Simulation summary

spinel cadmium ferrite, start: r²SCAN by G0W0@r2SCAN => G₀W₀(r²SCAN) bandgap 2.83 eV, smallest direct QP gap between same-spin bands from single-shot GW on r2SCAN 2.84 eV, splitting between majority- and minority-spin conduction band minima in r²SCAN-based G0W0 0.00 eV, energy separation between the spin-up and spin-down valence band maxima in single-shot GW starting from r2SCAN 0.00 eV; vs measured: band gap = 2.3 eV (n-type)